Simulation summary

GaZnRh<sub>2</sub> [P4/mmm] by DFT (r2SCAN) -> energy above hull 12 meV/atom, cohesive energy 4.46 eV/atom, states at Fermi level 0.27 per eV per atom, unenhanced Sommerfeld coefficient 2.56 mJ/(mol K²), density 10.6 g/cm³
BeHg<sub>3</sub>Te<sub>4</sub> [I-42m] by r²SCAN+rVV10 -> isochoric heat capacity (50 K) 104.8 J/(mol K), isochoric heat capacity (100 K) 151.2 J/(mol K), isochoric heat capacity (200 K) 180.0 J/(mol K), isochoric heat capacity (298 K) 189.6 J/(mol K), isochoric heat capacity (600 K) 196.8 J/(mol K), isochoric heat capacity (1000 K) 198.4 J/(mol K)
Ca<sub>6</sub>Si<sub>2</sub>Bi [Immm] by DFT (r2SCAN) -> energy above hull 78 meV/atom, cohesive energy 3.28 eV/atom, states at Fermi level 0.36 per eV per atom, unenhanced Sommerfeld coefficient 7.74 mJ/(mol K²), density 3.12 g/cm³, formation energy with spin-orbit coupling -0.586 eV/atom
Sc2CuIn8 [P4/mmm] by DFT (r2SCAN) -> energy above hull 25 meV/atom, cohesive energy 3.12 eV/atom, states at Fermi level 0.39 per eV per atom, unenhanced Sommerfeld coefficient 10.0 mJ/(mol K²), density 7.27 g/cm³
MoCa<sub>2</sub>O<sub>5</sub> [C2] by DFT (r2SCAN) -> vibrational entropy (50 K) 10.4 J/(mol K), vibrational entropy (100 K) 39.2 J/(mol K), vibrational entropy (200 K) 103.2 J/(mol K), vibrational entropy (298 K) 158.4 J/(mol K), vibrational entropy (600 K) 278.4 J/(mol K), vibrational entropy (1000 K) 375.2 J/(mol K)
RuIr2Co2, (0001) film, about 10 Å thick (on the ordered crystal's own axes), with Ag for the outermost Ir by PBEsol+DMFT -> electronic heat capacity coefficient γ 36.870 mJ/(mol K²)
PdFe<sub>3</sub> [P4/mmm] by DFT (r2SCAN) -> energy above hull 22 meV/atom, cohesive energy 4.57 eV/atom, states at Fermi level 0.76 per eV per atom, unenhanced Sommerfeld coefficient 7.16 mJ/(mol K²), density 8.88 g/cm³
Ti<sub>2</sub>BC [Cmcm] by r²SCAN+DMFT at 600 K with a fixed double counting -> magnetic ions' share of the states at the poorer edge of the gap by DMFT, taken as 0 if there is no gap or a wide band sets it 0.00 %, electronic heat capacity coefficient by DMFT 3.48 mJ/(mol K²)
GaCa<sub>2</sub>Si<sub>3</sub> [Imm2] by r²SCAN, harmonic -> ratio of the lowest phonon gap's upper edge to its lower (1 if there is no gap) by r2SCAN 1.06, zero-point energy by r2SCAN 39.2 meV per atom, vibrational entropy at 298 K by r2SCAN 173.4 J/(mol K)
InPtMgCa [Cmc2<sub>1</sub>] by DFT (r2SCAN) -> energy above hull 0.0 meV/atom, cohesive energy 3.76 eV/atom, states at Fermi level 0.38 per eV per atom, unenhanced Sommerfeld coefficient 3.56 mJ/(mol K²), density 6.95 g/cm³, formation energy with spin-orbit coupling -0.779 eV/atom
copper diselenide (CuSe2) [C2/m] by DFT (r2SCAN) -> energy above hull 19 meV/atom, cohesive energy 3.10 eV/atom, states at Fermi level 0.49 per eV per atom, unenhanced Sommerfeld coefficient 3.48 mJ/(mol K²), density 5.97 g/cm³
open-framework silicon (Si24) by DFT (r2SCAN) -> vibrational entropy (50 K) 0.10 k_B per atom, vibrational entropy (100 K) 0.48 k_B per atom, vibrational entropy (200 K) 1.44 k_B per atom, vibrational entropy (298 K) 2.30 k_B per atom, vibrational entropy (600 K) 4.14 k_B per atom, vibrational entropy (1000 K) 5.62 k_B per atom [experimental value: Si (Fd-3m): standard entropy = 18.83 J/(mol K) (298.15 K)]
Co<sub>5</sub>Cu<sub>3</sub>Sr<sub>6</sub>Ba<sub>2</sub>O<sub>24</sub> [P2] by r²SCAN+U -> energy above hull 120 meV/atom, states at Fermi level 0.40 per eV per atom, unenhanced Sommerfeld coefficient 37.6 mJ/(mol K²), density 5.99 g/cm³
Au<sub>3</sub>Cu<sub>4</sub>Ni [I4/mmm] by DFT (r2SCAN) -> energy above hull 39 meV/atom, cohesive energy 3.82 eV/atom, states at Fermi level 0.30 per eV per atom, unenhanced Sommerfeld coefficient 5.68 mJ/(mol K²), density 13.75 g/cm³, formation energy with spin-orbit coupling -0.021 eV/atom
Ca3Mg2Al9 [Immm] by DFT (r2SCAN) -> energy above hull 24 meV/atom, cohesive energy 3.21 eV/atom, states at Fermi level 0.37 per eV per atom, unenhanced Sommerfeld coefficient 12.2 mJ/(mol K²), density 2.29 g/cm³
NiCrTe3 [R-3] by DFT (r2SCAN) -> energy above hull 92 meV/atom, cohesive energy 3.24 eV/atom, states at Fermi level 0.33 per eV per atom, unenhanced Sommerfeld coefficient 3.90 mJ/(mol K²), density 6.89 g/cm³, formation energy with spin-orbit coupling -0.246 eV/atom
CuSi<sub>2</sub>P<sub>3</sub> [Imm2] by DFT (r2SCAN) -> lowest optical phonon at the zone centre (negative if imaginary) 103.9 cm⁻¹, mean linear thermal expansion coefficient at 300 K 5.112 10⁻⁶/K, mean Grüneisen parameter at 300 K 0.858, heat capacity at constant pressure at 300 K 123.30 J/(mol K), entropy at 298.15 K 127.32 J/(mol K)
orthorhombic perovskite sodium antimonate (NaSbO3) by DFT (r2SCAN) -> isochoric heat capacity (50 K) 10.0 J/(mol K), isochoric heat capacity (100 K) 39.0 J/(mol K), isochoric heat capacity (200 K) 77.0 J/(mol K), isochoric heat capacity (298 K) 96.0 J/(mol K), isochoric heat capacity (600 K) 115.5 J/(mol K), isochoric heat capacity (1000 K) 121.0 J/(mol K)
B2 RuTi [Pm-3m] by DFT (r2SCAN) -> energy above hull 0.0 meV/atom, cohesive energy 6.33 eV/atom, states at Fermi level 0.23 per eV per atom, unenhanced Sommerfeld coefficient 1.06 mJ/(mol K²), density 8.58 g/cm³
Sn<sub>4</sub>Ag<sub>4</sub>Sr<sub>3</sub> [Immm] by DFT (r2SCAN) -> energy above hull 30 meV/atom, cohesive energy 3.18 eV/atom, states at Fermi level 0.40 per eV per atom, unenhanced Sommerfeld coefficient 10.4 mJ/(mol K²), density 6.36 g/cm³, formation energy with spin-orbit coupling -0.460 eV/atom
Bi<sub>4</sub>TiBa<sub>4</sub> [P4<sub>2</sub>/nmc] by r²SCAN+rVV10, harmonic, at constant volume -> harmonic heat capacity at 298 K by r2SCAN 219.6 J/(mol K)
MoTaSeTe3 [P3m1] by PBEsol+DMFT -> electronic heat capacity coefficient γ 9.126 mJ/(mol K²)
Sn<sub>6</sub>PtSr<sub>2</sub> [Amm2] by DFT (r2SCAN) -> energy above hull 50 meV/atom, cohesive energy 3.72 eV/atom, states at Fermi level 0.37 per eV per atom, unenhanced Sommerfeld coefficient 7.92 mJ/(mol K²), density 6.90 g/cm³, formation energy with spin-orbit coupling -0.505 eV/atom
NiSbF<sub>5</sub> [P-1] by r²SCAN+U -> vibrational entropy (50 K) 19.6 J/(mol K), vibrational entropy (100 K) 57.4 J/(mol K), vibrational entropy (200 K) 128.1 J/(mol K), vibrational entropy (298 K) 184.1 J/(mol K), vibrational entropy (600 K) 296.1 J/(mol K), vibrational entropy (1000 K) 382.9 J/(mol K)